{"formula": "Ta2Sn", "sg": "P6_3/mmc", "xc": "HSE06", "lowest optical phonon at the zone centre (negative if imaginary) [cm⁻¹]": -81.73}
{"formula": "Sc2ZrPt3", "sg": "Immm", "xc": "GGA-PBEsol", "lowest optical phonon at the zone centre (negative if imaginary) [cm⁻¹]": 66.26}
{"formula": "TaMo2Si2C5", "sg": "P3m1", "xc": "MACE-MPA-0 (machine-learned potential)", "lowest optical phonon at the zone centre (negative if imaginary) [cm⁻¹]": -101.0}
{"formula": "NbMoSe3Te", "sg": "P3m1", "case": "(0001) in-plane biaxial strain of -3%", "xc": "r2SCAN+D3(BJ)", "lowest optical phonon at the zone centre (negative if imaginary) [cm⁻¹]": 24.67}
{"formula": "ZrTi2N3", "sg": "P4/mmm", "xc": "PET-OMat-S (machine-learned potential)", "lowest optical phonon at the zone centre (negative if imaginary) [cm⁻¹]": 101.9}
{"formula": "K3H2Br", "sg": "P-3m1", "xc": "SevenNet-0 (machine-learned potential)", "lowest optical phonon at the zone centre (negative if imaginary) [cm⁻¹]": 60.15}
{"formula": "Ga2Te5 (digallium pentatelluride)", "sg": "I4/m", "xc": "r²SCAN", "lowest optical phonon at the zone centre (negative if imaginary) [cm⁻¹]": 65.81}
{"formula": "Ta2Se3", "sg": "P2_1/m", "xc": "HSE06", "lowest optical phonon at the zone centre (negative if imaginary) [cm⁻¹]": 73.98}